Simulation summary

CuGa (P6/mmm); r²SCAN (remark: metallic, and in good metals electrons carry most of the heat); B/G: 2.18; v_l: 4.87 km s⁻¹; shear wave velocity: 2.60 km s⁻¹; average sound velocity: 2.91 km s⁻¹; Θ_D: 350 K; minimum lattice thermal conductivity: 0.92 W/m-K
CaCuGe2O6 (C2/c); r²SCAN+U; Néel transition temperature: 10 K; magnetic transition temperature (MFA): 16 K; Weiss temperature: -15 K; magnon bandwidth W: 8.6 meV; maximum spin-wave velocity: 5.0 km s⁻¹; lowest spin-wave speed c_min: 2.2 km s⁻¹
Cs2KGdAt6 (Fm-3m); HSE; computed E_g (direct): 3.63 eV; computed band gap in the presence of spin-orbit coupling: 2.97 eV
Rb2PdPtO4 (C2), ordered, space group Amm2; r²SCAN; density of electronic states g(E) within roughly 0.4 eV on either side of the Fermi level: 0.683 states/eV per atom
Ti5Pt4NiGe5 (R3m), at p = 6 GPa; GGA-PBEsol; directionally averaged hole effective mass (harmonic mean): 0.824 m_0
ZnGeAsP (Cc); r²SCAN; heat of formation: -0.26 eV/atom
Hf4SnSiC2 (P-6m2); r²SCAN; imaginary part of the interband dielectric function at 3 eV: 14; imaginary part of the interband dielectric function at 5 eV: 9.7
Cs2SnP2Se6 (P21/c); BLYP; heat of formation: -0.62 eV/atom
LiZnP (F-43m); revPBE+D3; computed energy band gap: 1.24 eV; vs expt.: band gap = 2.04 eV (half-Heusler)
MoTe2O7 (P21/c); r²SCAN (remark: without LO-TO splitting); ω_max(Γ): 943 cm⁻¹
PdGeBi (C2/m); r²SCAN; heat of formation: -0.17 eV/atom
Nb5Te4 (I4/m); r²SCAN; imaginary part of the interband dielectric function at 3 eV: 13; imaginary part of the interband dielectric function at 5 eV: 9.8
V5CrRu4 (P4/mmm); r²SCAN; bulk modulus B: 215 GPa
ordered Zr0.5Ti0.5N (P4/mmm), at 300 kelvin; r²SCAN; phonon frequency below which 50% of the heat is carried: 118 cm⁻¹; phonon frequency below which 90% of the heat is carried: 213 cm⁻¹
Ca2ZnAsN (P21/m), at 300 kelvin; r²SCAN; phonon thermal conductivity: 4.1 W/m-K; κ_L (isotopically pure): 4.2 W/m-K; κ_ph with boundary scattering for 100 nm grains: 2.6 W/m-K; lattice contribution to the thermal diffusivity: 2.2 mm²/s; isochoric volumetric heat capacity: 1.89 MJ/(m³ K); heat-capacity-weighted mean anharmonic linewidth relative to frequency (%): 2.1
Co2CuGe2 (Pmma); r²SCAN; 44 component of the elastic stiffness tensor in Voigt notation: 87.5 GPa; 55 component of the elastic stiffness tensor in Voigt notation: 71.1 GPa; 66 component of the elastic stiffness tensor in Voigt notation: 99.2 GPa
Ba8Pd4Sc3O18 (Pm-3m); r²SCAN; mean atomic volume: 16.6 Å³/atom
Ti5Si2C3 (R-3m), (01-12) slab, outermost layer Si, subsurface Ti, Ti, C and TiC; r²SCAN; surface energy γ: 2.01 J/m2
MgFeV(P2O7)2 (P1), at 600 kelvin; r²SCAN+U; lattice thermal conductivity along the a axis: 2.1 W/m-K; phonon thermal conductivity along b: 1.8 W/m-K; κ_L along c: 1.6 W/m-K
orthorhombic Cs2SO4; r²SCAN; conduction-band effective mass: 0.44 m_0
Al0.5N0.5 glass, Al-site Te (Te_Al), site-to-site average; HSE (remark: this method failed its lab check in oxides; a learned potential made the glass); (2+/+) level relative to the valence band maximum: 0.37 eV; (2+/+) level's depth below the conduction band minimum: 3.15 eV; (+/0) level relative to the valence band maximum: 2.39 eV; (+/0) level's depth below the conduction band minimum: 1.12 eV
ZrMo2O8 (C2/m), O-site N (N_O), Wyckoff 4i, at 0.39 0 0.63 in direct coordinates; HSE (remark: further charges may be stable); (3+/−) level relative to the valence band maximum: 2.32 eV; (3+/−) level's depth below the conduction band minimum: 2.11 eV
Mn2ZrS4 (P4122); r²SCAN; B/G: 2.69; v_l: 5.30 km s⁻¹; shear wave velocity: 2.64 km s⁻¹; average sound velocity: 2.96 km s⁻¹; Θ_D: 320 K; minimum lattice thermal conductivity: 0.77 W/m-K
CsNpTe2 (P63/mmc); r²SCAN+rVV10 shifted to the HSE06 gap; zero-frequency electronic refractive index: 2.47; high-frequency dielectric constant: 6.10; real refractive index (589 nm): 2.93; birefringence Δn at long wavelengths: 0.306; double refraction for 589 nm light: 0.854; photon energy hν at the 1 per micron onset of direct absorption: 1.88 eV